Calculated properties

crystal & symmetry & theory & result \\
\hline
BaSr2Ti3O9 & P4/mmm & AM05 & unit cell volume 181.4 Å³; number of formula units Z 1 \\
CoNi2Ga & P4/mmm & LDA & unit cell volume 42.58 Å³; number of formula units Z 1; volume per atom 10.64 Å³ \\
Ga4SnTeSe3 & Pa-3 & r2SCAN+rVV10 & unit cell volume (72 atoms) 1915 Å³; volume per atom 26.60 Å³ \\
MgCdCu2O4 & Pm & GGA-PBEsol & unit cell volume (8 atoms) 98.33 Å³ \\
Cr8Ru5 & R-3m & r²SCAN & unit cell volume (hexagonal axes, 39 atoms) 483.8 Å³ \\
W2IrCo & I4/mmm & MACE-MPA-0 (machine-learned potential) & unit cell volume (Z = 2) 112.6 Å³ \\
WICl2 & Cmcm & r2SCAN+U & unit cell volume 534.9 Å³; number of atoms in the cell 16 \\
Sc4CN3 & Pm-3m & GGA-PBE & unit cell volume (Z = 1) 94.10 Å³ \\
V3PO7 & R3m & r²SCAN & unit cell volume (hexagonal axes, 33 atoms) 383.7 Å³; volume per atom 11.63 Å³ \\
Ba3LaLu2ScO9 & R3 & r²SCAN & unit cell volume (hexagonal axes, Z = 3) 793.9 Å³ \\
BaMn3O6 & C2/m & r²SCAN & unit cell volume (40 atoms) 459.6 Å³; volume per atom 11.49 Å³ \\
β-pyrochlore CsOs2O6 & - & MACE-MPA-0 (machine-learned potential) & unit cell volume (72 atoms) 1089 Å³ \\
CoCrF7 & I-4 & r2SCAN+U+rVV10 & unit cell volume (Z = 8) 853.2 Å³; volume per atom 11.85 Å³ \\
Ag8Ge & I4/mmm & r²SCAN & unit cell volume (Z = 2) 311.3 Å³ \\
TaAu & P4/nmm & N12 & unit cell volume 69.47 Å³; number of atoms in the cell 4 \\
GdCuGe24Si32P5H & P1 & r²SCAN & unit cell volume (Z = 1) 1331 Å³ \\
Ga5P2As3 & I-4m2 & GGA-PBEsol & unit cell volume 432.0 Å³; number of atoms in the cell 20 \\
CdSnO3 & C2/m & GGA-PBE & unit cell volume 281.8 Å³; number of atoms in the cell 20 \\
Sr4SiTeSe & Cc & r2SCAN+rVV10 & unit cell volume 899.6 Å³; number of atoms in the cell 28 \\
BaSr3Mg2Sb4 & Cm & r2SCAN+SOC & unit cell volume 712.0 Å³; number of atoms in the cell 20 \\
Cu8P & I4/mmm & GGA-PBEsol & unit cell volume 205.4 Å³; number of atoms in the cell 18; volume per atom 11.41 Å³ \\
double perovskite Sr2AlTaO6 & Fm-3m & HSE06 & unit cell volume 470.8 Å³; number of atoms in the cell 40; volume per atom 11.77 Å³ \\
ScAlSb2 & R3m & GGA-PBE & unit cell volume (hexagonal axes, 12 atoms) 398.2 Å³; volume per atom 33.18 Å³ \\
Zr2Nb2B3 & C2/m & r²SCAN & unit cell volume (14 atoms) 212.3 Å³ \\